DFT results

1. ZnCdGeS$_{4}$ (space group I$\bar{4}$, No. 82): DFT-LDA unit cell volume 289.8 Å³, number of formula units Z 2
2. WBSe$_{3}$ (space group P$\bar{3}$m1, No. 164): rev-vdW-DF2 cell volume V 188.3 Å³, number of atoms in the cell 10
3. CrCeK$_{2}$Se$_{4}$ (space group P2/m, No. 10): r2SCAN+rVV10 volume of the unit cell (Z = 1) 217.9 Å³, volume per atom 27.24 Å³
4. Ta4ReAs4 (space group I4/m): DFT (r2SCAN) conventional cell volume 324.0 Å³, number of atoms in the cell 18
5. YSbTe (space group Pnma): r2SCAN+rVV10 unit cell volume 338.6 Å³, number of formula units Z 4
6. CuCdF$_{3}$ (space group P2/m, No. 10): PET-MAD-S 1.6 (machine-learned potential) cell volume 80.43 Å³, number of formula units Z 1
7. Sc$_{2}$S (space group P4/nmm, No. 129): DFT (r2SCAN) unit cell volume 123.6 Å³, number of atoms in the cell 6, volume per atom 20.60 Å³
8. Y$_{3}$Sb$_{2}$Bi (space group P$\bar{3}$m1, No. 164): DFT (r2SCAN) cell volume 365.7 Å³, number of formula units Z 2
9. AgBrF (space group P4/mmm, No. 123): optB86b-vdW volume of the conventional unit cell 62.70 Å³, number of atoms in the cell 3
10. Sn$_{3}$Zr$_{2}$Se$_{10}$ (space group C2/m, No. 12): PET-OMat-S+D3(BJ) (machine-learned potential) unit-cell volume 758.1 Å³, number of atoms in the cell 30
11. Cu2Al2STe3 (space group C2): DFT (PBEsol) conventional cell volume (16 atoms) 390.4 Å³
12. Cr2MoRh9 (space group P-3m1): DFT (PBEsol) conventional cell volume (12 atoms) 160.4 Å³
13. K$_{3}$B$_{6}$O$_{10}$Br (space group R3m, No. 160): r2SCAN0 unit cell volume (hexagonal axes) 774.0 Å³, number of atoms in the cell 60
14. GaInLi$_{2}$Se$_{4}$ (space group I$\bar{4}$, No. 82): MACE-MPA-0 (machine-learned potential) unit cell volume 408.9 Å³, number of formula units Z 2
15. HgI (space group I4/mmm, No. 139): MACE-MPA-0+D3(BJ) (machine-learned potential) unit cell volume 290.0 Å³, number of atoms in the cell 8
16. Ni$_{3}$CoGe$_{2}$Si$_{2}$ (space group Pm, No. 6): MACE-MPA-0 (machine-learned potential) unit cell volume 101.8 Å³, number of atoms in the cell 8, volume per atom 12.72 Å³
17. In$_{2}$Rh$_{3}$S$_{2}$ (space group R$\bar{3}$m, No. 166): PET-OMat-S (machine-learned potential) volume of the unit cell (hexagonal axes, Z = 3) 381.1 Å³
18. Cr$_{2}$BaO$_{4}$ (space group Pmmn, No. 59): DFT (r2SCAN) unit-cell volume (Z = 4) 375.8 Å³, volume per atom 13.42 Å³
19. In$_{3}$PAs$_{2}$ (space group Imm2, No. 44): rMS-RPBEl unit cell volume 338.1 Å³, number of formula units Z 2
20. SnAu$_{5}$ (space group R32, No. 155): HISS unit cell volume (hexagonal axes) 329.0 Å³, number of formula units Z 3, volume per atom 18.28 Å³
21. NiMn2S4 (space group Imma): DFT (r2SCAN) unit cell volume 492.2 Å³, number of formula units Z 4
22. Rb3KCdCl6 (space group R-3c): r2SCAN+rVV10 unit cell volume (hexagonal axes) 1987 Å³, number of atoms in the cell 66
23. beta-InSe: PBE+D3(BJ) conventional cell volume 235.9 Å³, number of atoms in the cell 8
24. HfS$_{2}$ (space group P$\bar{3}$m1, No. 164): DFT (r2SCAN) unit-cell volume 70.71 Å³, number of formula units Z 1